Q: What does PET-OMat-S (machine-learned potential) give for Al5PtW2 [No. 123]?
A: The volume of the conventional unit cell is 123.0 Å³, the number of atoms in the cell is 8 and the volume per atom is 15.37 Å³.

Q: What does r2SCAN+rVV10 give for Ag2Gd [No. 74]?
A: The unit cell volume is 261.4 Å³ and the number of atoms in the cell is 12.

Q: What does DFT-HSE06 give for Sb3GaS4Te2 [Cm]?
A: The cell volume V (Z = 2) is 696.3 Å³.

Q: What does GFN1-xTB (tight binding) give for In5Ga2P4As3 [R3m]?
A: The unit cell volume (hexagonal axes) is 1071 Å³ and the number of formula units Z is 3.

Task: estimate the DFT-r2SCAN result for AuKLi2O2 [No. 58].
Answer: cell volume V (12 atoms) 167.4 Å³

Task: estimate the DFT-r2SCAN result for Ba4Bi3F17 [No. 1].
Answer: volume of the conventional unit cell (48 atoms) 756.5 Å³ and volume per atom 15.76 Å³

Q: What does HSE06+D3 give for FMo2NbO8 [No. 9]?
A: The volume of the unit cell (Z = 4) is 647.0 Å³.

Q: What does OFR2 give for AlIr [No. 123]?
A: The conventional cell volume is 26.72 Å³ and the number of atoms in the cell is 2.

Q: What does EAM (force field) give for MoTa [No. 99]?
A: The unit cell volume (Z = 3) is 100.2 Å³.

Task: estimate the DFT-r2SCAN result for CaF6SrZn [No. 36].
Answer: volume of the unit cell (36 atoms) 492.1 Å³

Q: What does MACE-MPA-0 (machine-learned potential) give for N3Nb2Ru [No. 164]?
A: The volume of the conventional unit cell is 63.44 Å³, the number of formula units Z is 1 and the volume per atom is 10.57 Å³.

Task: estimate the MACE-MPA-0 (machine-learned potential) result for Co5FePd2 [No. 156].
Answer: cell volume (Z = 1) 99.00 Å³